Computed values

Task: estimate the LAK result for CdPd₃Mg₄ (space group #166) (remark: doubtful: it includes the strain energy of another functional's geometry).
Answer: ΔHf -0.48 eV per atom

Task: estimate the r²SCAN+rVV10 result for La2S3 (space group R-3c).
Answer: ΔHf -2.44 eV per atom
When La2S3 (phase not stated) is measured, the formation enthalpy is -1222.3 kJ/mol, or -2.5337 eV/atom (298 K).

Task: estimate the r²SCAN+U result for TcMnO₄Br (space group #12).
Answer: ΔHf -1.63 eV per atom

Q: What does r2SCAN give for Ta₂CrS₂ (space group #139)?
A: The ΔHf is -0.63 eV per atom.

Q: What does r²SCAN+SOC give for In₃B₂NAs₄ (space group #160) (remark: doubtful: it includes the strain energy of another functional's geometry)?
A: The ΔHf is 0.14 eV per atom.

Q: What does LDA give for Pt₃AlTa (space group #63)?
A: The ΔHf is -0.79 eV per atom.

Task: estimate the RPA@r²SCAN result for NiCuO₂ (space group #47) (remark: doubtful: it includes the strain energy of another functional's geometry).
Answer: ΔHf -0.82 eV per atom

Q: What does r²SCAN+SOC give for Hf₃Te (space group #221)?
A: The ΔHf is -0.15 eV per atom.

Task: estimate the r2SCAN result for La₅CaSe₈ (space group #82).
Answer: ΔHf -2.31 eV per atom

Q: What does r²SCAN+rVV10 give for Bi₃AuSr (space group #31)?
A: The ΔHf is -0.38 eV per atom.

Q: What does r²SCAN+rVV10 give for Pd₂Mn₃Te₈ (space group #12)?
A: The ΔHf is -0.34 eV per atom.

Q: What does r2SCAN give for Sn₃Sr₉N₂ (space group #164)?
A: The ΔHf is -0.79 eV per atom.